Crystal, Space group, Case, Theory, Remark, top zone-centre optical mode [cm⁻¹]
MgZn4Se3Te2, "R3m, #160", "(0001) biaxial strain, ε = +2%", GGA-PBEsol, without LO-TO splitting, 301
Ba2CaSe3, "P-3m1, #164", -, SevenNet-l3i5 (machine-learned potential), without LO-TO splitting, 189
Mg2AgInSe4, "I-42m, #121", "(100) biaxial strain, ε = -1.5%", r²SCAN, without LO-TO splitting, 286
SrFe2S4, "I4/m, #87", -, SevenNet-l3i5 (machine-learned potential), without LO-TO splitting, 467
GaAl7N8, "P3m1, #156", -, GGA-PBEsol, without LO-TO splitting, 854
TaNb6Pd, "I4/mmm, #139", -, HSE, without LO-TO splitting, 244
Sr2Fe2OS2Br2, "I4/mmm, #139", -, r²SCAN, without LO-TO splitting, 319
UNi5, F-43m, -, GAM, without LO-TO splitting, 382
Ba4PbTeSe4, "I4/m, #87", -, r²SCAN, without LO-TO splitting, 134
BaCu2O3, Cmmm, -, r²SCAN, without LO-TO splitting, 603
NaTlZnS2, "C2/m, #12", -, GGA-PBEsol, without LO-TO splitting, 276
Li5V2N5, "C2/m, #12", -, r²SCAN, has imaginary modes; without LO-TO splitting, 972
C16H10O4S10, "P-1, #2", at 1 GPa, rVV10, without LO-TO splitting, 3106
Ge3Te2Se, "Pmmn, #59", -, r²SCAN+rVV10, has imaginary modes; without LO-TO splitting, 174
W3Si4, "I4/mmm, #139", "+2.25% shear, axes [110] and [001]", r²SCAN, without LO-TO splitting, 444
ZrRuAu2, "P4/mmm, #123", -, GGA-PBEsol, without LO-TO splitting, 192